Simulation summary

Within r²SCAN+rVV10 with HSE06 band edges, a NaCl-type NaI (110)/orthorhombic MoO₃ (100) heterostructure is found to have a valence offset (film less substrate) of 2.80 eV and a conduction offset (film less substrate) of 4.07 eV.

platinum dinitride (Pa-3) was studied in DFT-HSE06, where its electron effective mass equals 0.65 electron masses.

ZrPdSi₃ (P2/m) was studied in DFT-PBEsol, where its formation energy equals -0.6 eV per atom.

CsRbLi2Br4 (Imm2) was studied in vdW-DF-C09, where its electron effective mass equals 0.37 electron masses.

Within HSE06+D3, Ca₂Al₂Te₅ (P-3m1) is found to have a bulk modulus of 23 GPa.

Within DFT-r2SCAN, amorphous Mg70Cu24Ag6 (remark: a learned potential made the glass; not converged) is found to have a thermopower at 300 K of -5.1 μV/K.

Within r²SCAN + spin-orbit coupling, YbAuBi (P6₃mc) (remark: The undoped crystal's own electrons and holes change the coefficient by 10 μV/K or more up to 10²¹ per cm³ at 300 K, up to 10²¹ at 600 K and up to 10²¹ at 900 K, and the second set's often at heavier doping and lower temperature too. Those values, of which some even have their sign reversed, hang on the overlap, and on giving electrons and holes the same relaxation time. r2SCAN can close a real gap) is found to have a undoped conductivity over relaxation time (a, 300 K) of 49 ×10¹⁸ per Ω m s, a undoped conductivity over relaxation time (a, 600 K) of 85 ×10¹⁸ per Ω m s, a undoped conductivity over relaxation time (a, 900 K) of 120 ×10¹⁸ per Ω m s, a undoped conductivity over relaxation time (c, 300 K) of 25 ×10¹⁸ per Ω m s, a undoped conductivity over relaxation time (c, 600 K) of 44 ×10¹⁸ per Ω m s and a undoped conductivity over relaxation time (c, 900 K) of 70 ×10¹⁸ per Ω m s.

Within HSE06 + spin-orbit coupling, n-type carriers in CuHg₂InS₄ (Pmn2₁) is found to have a highest power factor over relaxation time (300 K) of 1.2 ×10¹⁰ W/(m K² s), a highest power factor over relaxation time (600 K) of 3.2 ×10¹⁰ W/(m K² s) and a highest power factor over relaxation time (900 K) of 5.9 ×10¹⁰ W/(m K² s).

KPuO₂(CO₃) (P6₃/mmc) was studied in r²SCAN shifted to the HSE06 gap, where its refractive index at 589 nm (across c) equals 1.66 and its refractive index at 589 nm (along c) equals 1.85.

K₄RhO₅ (I4) was studied in DFT-PBEsol, where its calculated widest gap near the Fermi level equals 0.505 eV and its calculated gap between filled and empty levels equals 0.505 eV.

Bi₂Fe₄O₉ (Pbam) was studied in r²SCANh, where its calculated least direct gap equals 3.02 eV, its density equals 6.44 g/cm³ and its energy above competing phases equals -5 meV/atom. Experimentally, it has a density of 6530 kg/m³. Experimentally, Bi2Fe4O9 (Pbam) has a smallest direct gap of 2.8 eV (film, optical).

Within r²SCAN + spin-orbit coupling, Ag₂HgGeTeS₃ (Cm) (remark: The undoped crystal's own electrons and holes change the coefficient by 10 μV/K or more up to 10¹⁸ per cm³ at 300 K, up to 10¹⁹ at 600 K and up to 10²⁰ at 900 K, and the second set's often at heavier doping and lower temperature too. Those values, of which some even have their sign reversed, hang on the gap, and on giving electrons and holes the same relaxation time. r2SCAN usually makes a gap too narrow. HSE06 gives these bands a gap of 0.80 eV) is found to have a undoped conductivity over relaxation time (third, 300 K) of 0.0091 ×10¹⁸ per Ω m s, a undoped conductivity over relaxation time (third, 600 K) of 0.31 ×10¹⁸ per Ω m s and a undoped conductivity over relaxation time (third, 900 K) of 1.1 ×10¹⁸ per Ω m s.

Within r²SCAN+U, MnP₂O₈ (C2/c) (T/K = 600) is found to have a lattice thermal conductivity of 4.3 W/(m K), an isotopically pure lattice thermal conductivity of 4.3 W/(m K), a lattice thermal conductivity in 100 nm grains of 3.6 W/(m K), a lattice thermal diffusivity of 1.5 mm²/s, an isochoric heat capacity of 2.85 MJ/(m³ K) and a heat capacity weighted anharmonic linewidth percent of frequency of 2.9.

Within DFT-r2SCAN, NiIrTe₆ (R-3) is found to have a width of hyperbolic range of 0.00 eV and a mean interband ε2 from 800 to 2500 nm of 52.

BaSrZr2O6 (Amm2) (+1% biaxial strain in the (100) plane) was studied in DFT-PBEsol (remark: doubtful: the result may have an error that comes from the set-up or the analysis), where its hole mass (harmonic mean over directions) equals 1.385 m_e.

Within DFT-r2SCAN, the (110) surface of B2 iron rhodium is found to have a surface energy of 2.1 J/m².